{"compound": "monoclinic C9H6Cd2Cl3N7", "space_group": "P2_1", "method": "r2SCAN+rVV10", "hole mass (along b) [m_e]": 9.2, "hole mass (at 5° from [10−1]) [m_e]": 9.3}
{"compound": "rhombohedral Mn3Na4Se8U", "space_group": "R-3m", "method": "r²SCAN", "sizes of spin moments (with spin-orbit coupling, Mn) [μB]": 4.29, "sizes of spin moments (with spin-orbit coupling, U) [μB]": 0.98}